Calculated properties

InGaAlN3 (Cc) by MACE-MPA-0 (machine-learned potential) => unit cell volume 300.3 Å³, number of formula units Z 4
Fe₃Pt (P2/m) by DFT-LDA => conventional cell volume (Z = 1) 48.63 Å³
Hg₃ZrSe₂Cl₆ (P-3m1) by r²SCAN+rVV10 => unit cell volume (Z = 1) 342.4 Å³
Ga₂AlP₃ (P3m1) by GFN1-xTB (tight binding) => unit-cell volume 132.7 Å³, number of atoms in the cell 6
HgSc₄Sb₄S (R3m) by HSE06 hybrid DFT => volume of the conventional unit cell (hexagonal axes, 30 atoms) 1018 Å³, volume per atom 33.95 Å³
Hf₄MnSb (P4/mcc) by DFT (PBE) => unit cell volume (12 atoms) 251.8 Å³, volume per atom 20.98 Å³
Zn₄GaAl₅Se₁₂ (P1) by r²SCAN+rVV10 => cell volume 539.4 Å³, number of formula units Z 1
Cu4Pt (C2/m) by DFT-LDA => conventional cell volume (10 atoms) 117.3 Å³
Sb (Im-3m) by r²SCAN+rVV10 => volume of the conventional unit cell (2 atoms) 53.02 Å³, volume per atom 26.51 Å³
Cu₁₆In₈Al₇TcS₃₂ (P-4) by r²SCANh => unit-cell volume 1265 Å³, number of formula units Z 1, volume per atom 19.77 Å³
TiMoN (R3m) by DFT (PBE) => volume of the conventional unit cell (hexagonal axes) 110.8 Å³, number of atoms in the cell 9
spinel tin nitride by r²SCAN+rVV10 => unit-cell volume (Z = 8) 733.0 Å³
ScZn₃GaSe₆ (R3m) by DFT (PBEsol) => volume of the conventional unit cell (hexagonal axes, Z = 3) 761.1 Å³, volume per atom 23.07 Å³
TaMoSe4 (Cm) by rVV10 => conventional cell volume (12 atoms) 263.5 Å³
Ba3Lu2O5S (P4/mmm) by r2SCAN meta-GGA => unit cell volume 211.5 Å³, number of formula units Z 1
CaSmNiO₄ (I4mm) by r2SCAN meta-GGA => volume of the conventional unit cell (14 atoms) 164.6 Å³
HfRh2Ni (P4/mmm) by r2SCAN meta-GGA => unit-cell volume 57.12 Å³, number of atoms in the cell 4
Ti3Nb5C4 (P3m1) by DFT (PBE) => unit cell volume (12 atoms) 163.1 Å³
ScAu₄Sn (F-43m) by DFT (PBEsol) => unit cell volume (Z = 4) 465.7 Å³
NeCoF₃ (P4/mbm) by r²SCAN+U => volume of the conventional unit cell (Z = 2) 113.2 Å³
Si₂GeO₆ (C222) by DFT (PBEsol) => cell volume (Z = 2) 263.6 Å³
Li₄UO₅ (I4/m) by PET-OMat-S (machine-learned potential) => cell volume V (Z = 2) 203.9 Å³
Be₄Te₃Se (Amm2) by PET-MAD-S 1.6+D3(BJ) (machine-learned potential) => conventional cell volume 348.9 Å³, number of formula units Z 2
PtPd2NiSi2Ge2 (Pm) by DFT (PBE) => conventional cell volume (8 atoms) 122.8 Å³, volume per atom 15.35 Å³